DFT results

PBEsol+SOC run on AmCl3 (P63/m) finished: maximum site-projected spin moment = 5.641 Bohr magnetons, magnitude of the largest atomic orbital magnetic moment = 1.769 Bohr magnetons
r2SCAN meta-GGA run on tetragonal YAg4Al2 (I4/mmm, tetragonal) finished: reflectance at 450 nm = 58 %, reflectance at 550 nm = 54 %, reflectance at 633 nm = 54 %, reflectance at 650 nm = 55 %
HSE06 hybrid DFT run on cubic EuInF6 (Fm-3m, cubic) finished: theoretical Eg^dir = 5.09 eV
r²SCAN+rVV10 run on triclinic AgTi2Te4 (P-1, triclinic) finished: nearest-neighbour bond length d(Ti–Te) = 2.74 Å, nearest-neighbour bond length d(Ag–Te) = 2.91 Å
r2SCAN meta-GGA run on orthorhombic UVN2 (Pnma, orthorhombic) finished: elastic shear modulus = 133 GPa, E = 332 GPa, lateral contraction ratio ν = 0.24, density = 11.4 g/cm³, bulk modulus = 216 GPa, universal elastic anisotropy index = 0.08
r2SCAN meta-GGA run on orthorhombic Sc2Pd2Al (Immm, orthorhombic) finished: elastic shear modulus = 31.9 GPa, E = 87.6 GPa, lateral contraction ratio ν = 0.37, density = 6.00 g/cm³, bulk modulus = 115 GPa, universal elastic anisotropy index = 4.4
PBE0 run on MgO (magnesium oxide), lithium at the magnesium position complexed with the hydrogen interstitial finished: (0/2-) transition level above the valence band = 6.00 eV
r2SCAN meta-GGA run on monoclinic CoPt (Cm, monoclinic) finished: density = 15.8 g/cm³ [observed: CoPt (phase not stated): density = 15.74 g/cm³ (annealed, partially ordered)]
r2SCAN meta-GGA run on KScSeS (R3m), at 300 K finished: median free path ℓ of the phonons that carry heat = 15 nm, median group speed of heat-conducting phonon modes = 2.5 km/s, median relaxation time of heat-carrying phonons = 6.0 ps
HSE06 with spin–orbit coupling run on orthorhombic BaSrGeO4 (P212121, orthorhombic), p-type carriers (remark: The holes are so heavy that they may hop rather than move in bands, which the calculation assumes) finished: peak relaxation-time-normalized power factor at 300 K = 12 ×10¹⁰ W/(m K² s), peak relaxation-time-normalized power factor at 600 K = 18 ×10¹⁰ W/(m K² s), peak relaxation-time-normalized power factor at 900 K = 21 ×10¹⁰ W/(m K² s)
r2SCAN meta-GGA run on Rh5ZnGa4 (P4/mmm) finished: ⟨V_Bader⟩(Rh) = 16.2 Å3, ⟨V_Bader⟩(Zn) = 10.7 Å3, ⟨V_Bader⟩(Ga) = 10.7 Å3
HSE06 hybrid DFT run on tetragonal ErB2C2 (P4/mbm, tetragonal), negative charge carriers (e⁻) finished: Seebeck coefficient S at T = 600 K and doping concentration 1e+18 cm⁻³ = -9 uV/K, Seebeck coefficient S at T = 600 K and doping concentration 1e+19 cm⁻³ = -9 uV/K, Seebeck coefficient S at T = 600 K and doping concentration 1e+20 cm⁻³ = -9 uV/K, Seebeck coefficient S at T = 600 K and doping concentration 1e+21 cm⁻³ = -8 uV/K